{"compound": "HfZr₂STe₅", "space_group": "Cm", "system": "+0.5% biaxial strain parallel to (001)", "method": "r2SCAN+D3(BJ)", "theoretical band gap [eV]": 0.00}
{"compound": "CoPd₆AuSe₄S₄", "space_group": "P4̄", "method": "GGA-PBEsol", "theoretical band gap [eV]": 0.00}